formula, theory, remark, result, measured
C2/m Ca3V2O8(100) on I4/mmm SrO2(001), r2SCAN+rVV10 with HSE06 band edges, -, valence band lineup (Ca₃V₂O₈ measured from SrO₂) -1.59 eV; conduction band lineup (Ca₃V₂O₈ measured from SrO₂) -1.29 eV, -
ZnSnP₂(110)/AgInS₂(110) heterostructure, r2SCAN+rVV10, not checked against measurements, valence band lineup (ZnSnP₂ measured from AgInS₂) 0.36 eV; conduction band lineup (ZnSnP₂ measured from AgInS₂) 0.86 eV, -
MgCN₂(011̄2)/NaF(100) heterostructure, r2SCAN+rVV10 with HSE06 band edges, -, valence band lineup (MgCN₂ measured from NaF) 3.82 eV; conduction band lineup (MgCN₂ measured from NaF) 0.0143 eV, -
F-43m TiNiSn(100) on Ima2 Sr2In2O5(100), r2SCAN+rVV10 with HSE06 band edges, -, valence band lineup (TiNiSn measured from Sr₂In₂O₅) 1.14 eV; conduction band lineup (TiNiSn measured from Sr₂In₂O₅) -0.564 eV, -
YPO₄(100)/YVO₄(100) heterostructure, r2SCAN+rVV10 with HSE06 band edges, -, valence band lineup (YPO₄ measured from YVO₄) 0.0132 eV; conduction band lineup (YPO₄ measured from YVO₄) 3.43 eV, -
Pca21 ZrO2(210) on Cm ScAl3N4(010) [wurtzite (11-20)], r2SCAN+rVV10 with HSE06 band edges, -, valence band lineup (ZrO₂ measured from ScAl₃N₄) -1.40 eV; conduction band lineup (ZrO₂ measured from ScAl₃N₄) -0.94 eV, -
BaF₂(110)/SiC(110) (F4̄3m) heterostructure, r2SCAN+rVV10 with HSE06 band edges, -, valence band lineup (BaF₂ measured from SiC) -3.73 eV; conduction band lineup (BaF₂ measured from SiC) 2.88 eV, -
P42/mnm MgF2(100) on P212121 KAs(001), r2SCAN+rVV10 with HSE06 band edges, -, valence band lineup (MgF₂ measured from KAs) -8.12 eV; conduction band lineup (MgF₂ measured from KAs) 0.170 eV, -
cubic ZnS(110)/Si(110) heterostructure, HSE06 hybrid DFT, -, valence band lineup (ZnS measured from Si) -1.65 eV, "the interface of Si with ZnS: valence band offset = 0.7 eV (in size, (111) face)"
ZnGa₂S₄(100)/AlInN₂(010) [wurtzite (10-10)] heterostructure, r2SCAN+rVV10 with HSE06 band edges, -, valence band lineup (ZnGa₂S₄ measured from AlInN₂) -0.11 eV; conduction band lineup (ZnGa₂S₄ measured from AlInN₂) 0.94 eV, -
As₂Te₃(001)/Ba₂PCl(0001) heterostructure, r2SCAN+rVV10 with HSE06 band edges, -, valence band lineup (As₂Te₃ measured from Ba₂PCl) -0.153 eV; conduction band lineup (As₂Te₃ measured from Ba₂PCl) -1.30 eV, -
CuNbO₃(021)/hexagonal MoTe₂(0001) heterostructure, r2SCAN+rVV10 with HSE06 band edges, -, valence band lineup (CuNbO₃ measured from MoTe₂) -1.11 eV; conduction band lineup (CuNbO₃ measured from MoTe₂) -0.0757 eV, -
GdGaO₃(100)/BaNb₂O₆(010) heterostructure, r2SCAN+rVV10 with HSE06 band edges, 4f levels left out, valence band lineup (GdGaO₃ measured from BaNb₂O₆) 0.21 eV; conduction band lineup (GdGaO₃ measured from BaNb₂O₆) 1.69 eV, -
I-42d CdSnP2(101) on P42/mnm TiO2(110), r2SCAN+rVV10 with HSE06 band edges, -, valence band lineup (CdSnP₂ measured from TiO₂) 2.53 eV; conduction band lineup (CdSnP₂ measured from TiO₂) 0.36 eV, -
monoclinic Al₂O₃(100)/La₂Si₂O₇(001) heterostructure, r2SCAN+rVV10 with HSE06 band edges, -, valence band lineup (Al₂O₃ measured from La₂Si₂O₇) 0.330 eV; conduction band lineup (Al₂O₃ measured from La₂Si₂O₇) 0.0194 eV, -
CdSnP₂(110)/CdTe(110) heterostructure, r2SCAN+rVV10 with HSE06 band edges, -, valence band lineup (CdSnP₂ measured from CdTe) 0.517 eV; conduction band lineup (CdSnP₂ measured from CdTe) 0.425 eV, -
Pm-3m Na3OCl(100) on I-4 Cu2ZnGeTe4(001), r2SCAN+rVV10 with HSE06 band edges, -, valence band lineup (Na₃OCl measured from Cu₂ZnGeTe₄) -1.28 eV; conduction band lineup (Na₃OCl measured from Cu₂ZnGeTe₄) 1.99 eV, -
CaO₂H₂(0001)/HgI₂(001) heterostructure, r2SCAN+rVV10 with HSE06 band edges, -, valence band lineup (CaO₂H₂ measured from HgI₂) 0.159 eV; conduction band lineup (CaO₂H₂ measured from HgI₂) 4.53 eV, -
Pbca HfO2(010) on P63/mmc YCuO2(10-10), r2SCAN+rVV10 with HSE06 band edges, -, valence band lineup (HfO₂ measured from YCuO₂) -1.81 eV; conduction band lineup (HfO₂ measured from YCuO₂) 0.27 eV, -
"SrO(100)/LiCoO₂(0001) heterostructure, fit 2", r2SCAN+rVV10 with HSE06 band edges, -, valence band lineup (SrO measured from LiCoO₂) 0.0390 eV; conduction band lineup (SrO measured from LiCoO₂) 0.561 eV, -
BaSiN₂(010)/KLaTe₂(112̄0) heterostructure, r2SCAN+rVV10 with HSE06 band edges, -, valence band lineup (BaSiN₂ measured from KLaTe₂) -0.25 eV; conduction band lineup (BaSiN₂ measured from KLaTe₂) 1.93 eV, -
hexagonal MoS₂(0001)/WSe₂(0001) heterostructure, r2SCAN+rVV10 with HSE06 band edges, -, valence band lineup (MoS₂ measured from WSe₂) -0.580 eV; conduction band lineup (MoS₂ measured from WSe₂) -0.549 eV, "the interface of WSe2 with MoS2: valence band offset = 0.83 eV (WSe2's edge is the higher, monolayer heterobilayer with finite twist angle, at K, micro-XPS with STM/STS), conduction band offset = 0.76 eV (in size, atomically thin van der Waals heterostructure, micro-beam XPS and STM/STS)"
NaBr(110)/AgYTe₂(100) heterostructure, r2SCAN+rVV10 with HSE06 band edges, -, valence band lineup (NaBr measured from AgYTe₂) -3.31 eV; conduction band lineup (NaBr measured from AgYTe₂) 0.593 eV, -
"I41/a BaMoO4(112) on P4mm PbTiO3(100), fit 2", r2SCAN+rVV10 with HSE06 band edges, -, valence band lineup (BaMoO₄ measured from PbTiO₃) -2.24 eV; conduction band lineup (BaMoO₄ measured from PbTiO₃) 0.423 eV, -
Ag₂BaS₂(101̄1)/AlAs(110) heterostructure, r2SCAN+rVV10 with HSE06 band edges, -, valence band lineup (Ag₂BaS₂ measured from AlAs) -0.25 eV; conduction band lineup (Ag₂BaS₂ measured from AlAs) -0.25 eV, -
WSe₂(0001)/UN₂(111) heterostructure, r2SCAN+rVV10 with HSE06 band edges, -, valence band lineup (WSe₂ measured from UN₂) 0.740 eV; conduction band lineup (WSe₂ measured from UN₂) 0.812 eV, -
MgCl₂(0001)/InAs(110) heterostructure, r2SCAN+rVV10 with HSE06 band edges, -, valence band lineup (MgCl₂ measured from InAs) -3.90 eV; conduction band lineup (MgCl₂ measured from InAs) 2.82 eV, -
P-43m Cu3VS4(110) on I-42d CuGaSe2(110), r2SCAN+rVV10 with HSE06 band edges, -, valence band lineup (Cu₃VS₄ measured from CuGaSe₂) 0.00697 eV; conduction band lineup (Cu₃VS₄ measured from CuGaSe₂) 0.645 eV, -
"CdSiAs₂(110)/AgGaS₂(110) heterostructure, fit 2", r2SCAN+rVV10, this method missed its lab check, valence band lineup (CdSiAs₂ measured from AgGaS₂) 0.85 eV; conduction band lineup (CdSiAs₂ measured from AgGaS₂) 0.38 eV, -
R3m GeTe(11-20) on Fm-3m RbH(110), r2SCAN+rVV10 with HSE06 band edges, -, valence band lineup (GeTe measured from RbH) 3.09 eV, -
cubic GaN(100)/AgLaOS(001) heterostructure, r2SCAN+rVV10 with HSE06 band edges, -, valence band lineup (GaN measured from AgLaOS) 0.273 eV; conduction band lineup (GaN measured from AgLaOS) 0.883 eV, -
R-3m NaHoS2(10-14) on P21/m ZrS3(001), r2SCAN+rVV10 with HSE06 band edges, 4f levels left out, valence band lineup (NaHoS₂ measured from ZrS₃) 1.04 eV; conduction band lineup (NaHoS₂ measured from ZrS₃) 2.18 eV, -